First-principles data

When Mg3 Pd4 Zn1 (I4/mmm) is calculated with DFT (r2SCAN), the energy above hull is 7 meV/atom, the cohesive energy is 3.56 eV/atom, the states at Fermi level is 0.31 per eV per atom, the unenhanced Sommerfeld coefficient is 5.76 mJ/(mol K²) and the density is 7.72 g/cm³.